Ca3CdO4 (Pm-3m) by DFT-r2SCAN -> cell volume 108.2 Å³, number of atoms in the cell 8
Ag5GaMn2 (P2/m) by PET-OMat-S (machine-learned potential) -> unit cell volume 272.6 Å³, number of formula units Z 2
Ge2N2O (Imm2) by DFT-PBEsol -> unit-cell volume (10 atoms) 138.3 Å³, volume per atom 13.83 Å³
CuMg3Zn5 (P6_3/mcm) by DFT-r2SCAN -> volume of the conventional unit cell 561.6 Å³, number of atoms in the cell 36
Y6IrS5 (C2/m) by DFT-r2SCAN -> unit cell volume 528.7 Å³, number of atoms in the cell 24
BiY (Pm-3m) by MACE-MPA-0 (machine-learned potential) -> cell volume 59.59 Å³, number of formula units Z 1
MAX-phase AlCCr2 by DFT-HSE06 -> unit cell volume (8 atoms) 93.76 Å³
Hf2PdNi3Al2 (P3m1) by DFT-r2SCAN -> volume of the conventional unit cell (Z = 1) 118.6 Å³
O4Sc2Zn (Fd-3m) by DFT-HSE06 -> unit cell volume 666.4 Å³, number of formula units Z 8
NbNi3 (Pmmn) by DFT-PBE -> volume of the unit cell (8 atoms) 99.20 Å³
As2Hf6Ir (P-62m) by DFT-r2SCAN -> cell volume V 174.0 Å³, number of formula units Z 1
CaMg5ZnCu (C2/c) by DFT-r2SCAN -> unit-cell volume 706.1 Å³, number of atoms in the cell 32
CuILa (P-3m1) by DFT-PBE -> volume of the conventional unit cell 202.0 Å³, number of formula units Z 2, volume per atom 33.66 Å³
ordered ZnSe0.5S0.5 (I-42d) by DFT-r2SCAN -> unit cell volume 337.4 Å³, number of atoms in the cell 16
F11Mn2Rb7 (Cmmm) by r2SCAN+U -> volume of the conventional unit cell (Z = 2) 794.8 Å³
Mg3Sb2 (P-3m1) by r2SCAN+rVV10 -> volume of the unit cell (Z = 1) 129.6 Å³